- AgCs3O (P63/mmc): hybrid DFT (HSE06) volume of the conventional unit cell 443.7 Å³, number of formula units Z 2, volume per atom 44.37 Å³
- Fe2Mg2O24P5Ti2V (P1): r²SCAN+U volume of the conventional unit cell 442.4 Å³, number of formula units Z 1
- Ba4AgZn (P4/mmm): DFT (PBEsol) volume of the conventional unit cell (Z = 1) 241.6 Å³, volume per atom 40.27 Å³
- AuLi3 (Fm-3m): SCAN volume of the conventional unit cell (Z = 4) 237.2 Å³
- silver bismuth sulphide (C2/c): DFT (r2SCAN) volume of the conventional unit cell 373.8 Å³, number of formula units Z 4
- Ca2CrO8Ta2 (P-1): r²SCAN+U volume of the conventional unit cell (26 atoms) 330.7 Å³, volume per atom 12.72 Å³
- Mg2NbN3 (C2/c): hybrid DFT (HSE06) volume of the conventional unit cell 495.8 Å³, number of atoms in the cell 48
- C40 chromium disilicide (P6222): CHGNet 0.3.0 (machine-learned potential) volume of the conventional unit cell (9 atoms) 107.1 Å³, volume per atom 11.90 Å³
- N3SnSr2Y (Pnma): DFT (r2SCAN) volume of the conventional unit cell 528.1 Å³, number of formula units Z 4, volume per atom 18.86 Å³
- MgS (F-43m): DFT (r2SCAN) volume of the conventional unit cell 181.6 Å³, number of atoms in the cell 8
- B8HfNb4Ta (C2/m): DFT (PBEsol) volume of the conventional unit cell 291.4 Å³, number of formula units Z 2
- GeSiCSn (P3m1): MACE-MPA-0 (machine-learned potential) volume of the conventional unit cell (Z = 1) 74.78 Å³
- Ca2GeLaN (P4/mbm): DFT (r2SCAN) volume of the conventional unit cell (Z = 2) 230.2 Å³
- NbS2Se6Sn3 (P3m1): rev-vdW-DF2 volume of the conventional unit cell (12 atoms) 292.7 Å³, volume per atom 24.39 Å³
- Mg5Se2S2Te (Cm): DFT (r2SCAN) volume of the conventional unit cell 409.0 Å³, number of formula units Z 2, volume per atom 20.45 Å³
- AlHfNb (Imma): hybrid DFT (HSE06) volume of the conventional unit cell 227.4 Å³, number of formula units Z 4, volume per atom 18.95 Å³
- GeSbScTe4 (I-4m2): MACE-MPA-0 (machine-learned potential) volume of the conventional unit cell (Z = 2) 434.9 Å³, volume per atom 31.06 Å³
- LaSbTe3 (P21/m): r²SCAN+rVV10 volume of the conventional unit cell 358.8 Å³, number of atoms in the cell 10
- LaYAl2O6 (P4/mmm): DFT (PBE) volume of the conventional unit cell 106.6 Å³, number of formula units Z 1, volume per atom 10.66 Å³
- AgCaCoH6 (F-43m): LAK volume of the conventional unit cell 330.4 Å³, number of atoms in the cell 36, volume per atom 9.178 Å³
- Hf2Pd9Pt (P4/mmm): DFT (r2SCAN) volume of the conventional unit cell 186.8 Å³, number of atoms in the cell 12
- Co (Im-3m): DFT (PBE) volume of the conventional unit cell 22.24 Å³, number of atoms in the cell 2
- NbCu4 (C2/m): DFT (r2SCAN) volume of the conventional unit cell (Z = 8) 514.4 Å³
- double perovskite barium magnesium tungstate: DFT (PBE) volume of the conventional unit cell 549.3 Å³, number of atoms in the cell 40
- SiS (Cmc21): rVV10 volume of the conventional unit cell 178.7 Å³, number of formula units Z 4
- Al3CuY2 (R-3m): DFT (r2SCAN) volume of the conventional unit cell (hexagonal axes, Z = 3) 346.7 Å³, volume per atom 19.26 Å³
- AsCu3Te4 (Pmn21): DFT (r2SCAN) volume of the conventional unit cell 423.2 Å³, number of atoms in the cell 16
- CdGd2Pd2 (P4/mbm): DFT (r2SCAN) volume of the conventional unit cell (Z = 2) 223.8 Å³
- LaOs2Cu2C (P4/mmm): hybrid DFT (HSE06) volume of the conventional unit cell (Z = 1) 92.54 Å³
- AlInV16 (C2/m): DFT (PBEsol) volume of the conventional unit cell 488.4 Å³, number of formula units Z 2
- Co8Sn (I4/mmm): DFT (r2SCAN) volume of the conventional unit cell 213.2 Å³, number of formula units Z 2
- La2Ni3P (Fmmm): DFT (r2SCAN) volume of the conventional unit cell 920.6 Å³, number of atoms in the cell 48